First-principles data

We ran DFT-r2SCAN on Sc4SiAsS2 (No. 10) and found that its unit cell volume (8 atoms) is 153.8 Å³.
When Nb4Ni3P8 (niobium nickel phosphide) (No. 115) is calculated with DFT-PBE, the unit cell volume (Z = 1) is 211.6 Å³.
We ran r2SCAN+rVV10 on BaScTe3 (barium scandium telluride) (No. 12) and found that its unit cell volume (Z = 4) is 725.6 Å³ and its volume per atom is 36.28 Å³.
We ran DFT-PBEsol on half-Heusler MgCuSb (F-43m) and found that its unit cell volume (Z = 4) is 234.5 Å³.
When Sr2Te5Cl2 (P-4m2) is calculated with rev-vdW-DF2, the unit cell volume (Z = 1) is 291.5 Å³.
When CoNiPt2 intermetallic (No. 139) is calculated with DFT-r2SCAN, the unit cell volume is 106.2 Å³, the number of formula units Z is 2 and the volume per atom is 13.27 Å³.
We ran DFT-r2SCAN on cubic perovskite RbPbCl3 (Pm-3m) and found that its unit cell volume (5 atoms) is 180.1 Å³.
When Sr2NiIrO6 (I4/m) is calculated with DFT-r2SCAN, the unit cell volume is 241.4 Å³ and the number of atoms in the cell is 20.
When Ta5W17Ge2 (P4mm) is calculated with DFT-r2SCAN, the unit cell volume is 388.8 Å³ and the number of atoms in the cell is 24.
We ran HSEsol on CaCoAuSi2 (calcium cobalt gold silicide) (No. 119) (remark: doubtful) and found that its unit cell volume (Z = 2) is 169.8 Å³.
We ran r2SCAN+rVV10 on CsMoCl4 (cesium molybdenum chloride) (No. 63) and found that its unit cell volume (Z = 4) is 755.0 Å³.
We ran r2SCAN+rVV10 on LiVO2 (lithium vanadium oxide) (No. 8) and found that its unit cell volume is 200.6 Å³ and its number of formula units Z is 6.